{"compound": "tetragonal Al5 Co1 Pd4", "space_group": "P4/mmm, No. 123", "method": "PBEsol+DMFT", "electronic heat capacity coefficient γ [mJ/(mol K²)]": 14.34}
{"compound": "hexagonal S2 Se2 Ti1 V1", "space_group": "P-6m2, No. 187", "method": "PBEsol+DMFT", "electronic heat capacity coefficient γ [mJ/(mol K²)]": 19.422}
{"compound": "cubic Co1 Cu4 Hf1", "space_group": "F-43m, No. 216", "method": "PBEsol+DMFT", "electronic heat capacity coefficient γ [mJ/(mol K²)]": 24.684}
{"compound": "monoclinic VSe2 (vanadium(IV) selenide)", "space_group": "C2/m, No. 12", "method": "PBEsol+DMFT", "electronic heat capacity coefficient γ [mJ/(mol K²)]": 7.134}
{"compound": "GaVSe4", "space_group": "P21212", "method": "PBEsol+DMFT", "electronic heat capacity coefficient γ [mJ/(mol K²)]": 13.296}
{"compound": "hexagonal Bi2 Co1 Y6", "space_group": "P-62m, No. 189", "method": "PBEsol+DMFT", "electronic heat capacity coefficient γ [mJ/(mol K²)]": 35.523}
{"compound": "hexagonal Rh1 Sn1(10-10) slab", "space_group": "P6_3/mmc, No. 194", "system": "film 10.1 angstroms in thickness", "method": "PBEsol+DMFT", "electronic heat capacity coefficient γ [mJ/(mol K²)]": 1.656}
{"compound": "tetragonal Nb3 Se2 Ta1", "space_group": "P4mm, No. 99", "method": "PBEsol+DMFT", "electronic heat capacity coefficient γ [mJ/(mol K²)]": 9.390}
{"compound": "orthorhombic B2 V1 W1", "space_group": "Amm2, No. 38", "method": "PBEsol+DMFT", "electronic heat capacity coefficient γ [mJ/(mol K²)]": 5.008}
{"compound": "orthorhombic P1 Rh3 Sr4", "space_group": "Pmm2, No. 25", "method": "PBEsol+DMFT", "electronic heat capacity coefficient γ [mJ/(mol K²)]": 11.976}
{"compound": "rhombohedral Co2 Cu1 Sn4", "space_group": "R-3m, No. 166", "method": "PBEsol+DMFT", "electronic heat capacity coefficient γ [mJ/(mol K²)]": 11.214}
{"compound": "tetragonal Ge1 Mn4 Si1 V2", "space_group": "I4mm, No. 107", "method": "PBEsol+DMFT", "electronic heat capacity coefficient γ [mJ/(mol K²)]": 26.704}
{"compound": "tetragonal Nb5 Te2", "space_group": "I4/mmm, No. 139", "system": "biaxial ε∥ = -2%, (001) plane", "method": "PBEsol+DMFT", "electronic heat capacity coefficient γ [mJ/(mol K²)]": 16.128}
{"compound": "tetragonal Cd1 Ni5 P1", "space_group": "P4/mmm, No. 123", "method": "PBEsol+DMFT", "electronic heat capacity coefficient γ [mJ/(mol K²)]": 12.894}
{"compound": "Cr3Si-type V3Ni", "method": "PBEsol+DMFT", "electronic heat capacity coefficient γ [mJ/(mol K²)]": 17.824}
{"compound": "epsilon-cobalt metal (Co)", "space_group": "P4_132, No. 213", "system": "biaxial ε∥ = -4.5%, (110) plane", "method": "PBEsol+DMFT", "electronic heat capacity coefficient γ [mJ/(mol K²)]": 14.85, "experiment": "unstrained Co (P63/mmc): Sommerfeld coefficient = 4.73 mJ/(mol K²) (low-temperature specific heat)"}
{"compound": "ZrTiZn4", "space_group": "F-43m", "system": "+2.25% biaxial strain in the (001) plane, other dimensions held", "method": "PBEsol+DMFT", "electronic heat capacity coefficient γ [mJ/(mol K²)]": 40.146}
{"compound": "monoclinic Se4 V1 Zr1", "space_group": "P2_1, No. 4", "method": "PBEsol+DMFT", "electronic heat capacity coefficient γ [mJ/(mol K²)]": 40.668}
{"compound": "YRuIr", "space_group": "Imma", "system": "-3% biaxial strain in the (001) plane", "method": "PBEsol+DMFT", "electronic heat capacity coefficient γ [mJ/(mol K²)]": 8.544}
{"compound": "tetragonal Ga1 Ni8", "space_group": "I4/mmm, No. 139", "method": "PBEsol+DMFT", "electronic heat capacity coefficient γ [mJ/(mol K²)]": 86.805}
{"compound": "A15 V3Au", "space_group": "Pm-3n, No. 223", "system": "uniaxial [110] strain of -1%", "method": "PBEsol+DMFT", "electronic heat capacity coefficient γ [mJ/(mol K²)]": 38.028}
{"compound": "tetragonal Co2 Mg1 Sc3", "space_group": "P4/mmm, No. 123", "method": "PBEsol+DMFT", "electronic heat capacity coefficient γ [mJ/(mol K²)]": 17.868}
{"compound": "perovskite YRuO3", "system": "biaxial ε∥ = +0.8%, (010) plane", "method": "PBEsol+DMFT", "electronic heat capacity coefficient γ [mJ/(mol K²)]": 50.25}
{"compound": "cubic Co4 Rh1 Ta1", "space_group": "F-43m, No. 216", "method": "PBEsol+DMFT", "electronic heat capacity coefficient γ [mJ/(mol K²)]": 64.44}
{"compound": "TiTaNbMo3", "space_group": "Cmm2", "method": "PBEsol+DMFT", "electronic heat capacity coefficient γ [mJ/(mol K²)]": 15.204}
{"compound": "trigonal Co2 P2 Zr1", "space_group": "P-3m1, No. 164", "method": "PBEsol+DMFT", "electronic heat capacity coefficient γ [mJ/(mol K²)]": 13.970}
{"compound": "tetragonal Co3 Hf2 Zr1", "space_group": "P4/mmm, No. 123", "method": "PBEsol+DMFT", "electronic heat capacity coefficient γ [mJ/(mol K²)]": 24.186}
{"compound": "tetragonal Co1 Ge1 Mg1", "space_group": "P4/nmm, No. 129", "method": "PBEsol+DMFT", "electronic heat capacity coefficient γ [mJ/(mol K²)]": 5.232}
{"compound": "LaCoPO", "space_group": "P4/nmm", "method": "PBEsol+DMFT", "electronic heat capacity coefficient γ [mJ/(mol K²)]": 8.208}
{"compound": "MAX-phase V2GaC", "system": "biaxial ε∥ = +1%, (0001) plane", "method": "PBEsol+DMFT", "electronic heat capacity coefficient γ [mJ/(mol K²)]": 6.552}
{"compound": "tetragonal Li1 Ni1 Sc2", "space_group": "P4/mmm, No. 123", "method": "PBEsol+DMFT", "electronic heat capacity coefficient γ [mJ/(mol K²)]": 9.036}
{"compound": "rhombohedral Cu2 In1 Rh1 Sc4", "space_group": "R-3m, No. 166", "method": "PBEsol+DMFT", "electronic heat capacity coefficient γ [mJ/(mol K²)]": 10.392}